With r²SCAN, we obtain for CsSnBO₃ (P2₁3) a C11 of 36.6 GPa, a C12 of 17.3 GPa and a C44 of 5.2 GPa.

Calculations on YPt₃Ga₂ (P6₃/mmc) with r²SCAN yield a 4d-projected electron count per Y site in the occupied bands of 2.0, an occupied Y 4d band center relative to the Fermi level of -3.22 eV, a 5d-projected electron count per Pt site in the occupied bands of 9.0, an occupied Pt 5d band center relative to the Fermi level of -3.81 eV, a 4s-projected electron count per Ga site in the occupied bands of 1.1 and an occupied Ga 4s band center relative to the Fermi level of -7.50 eV.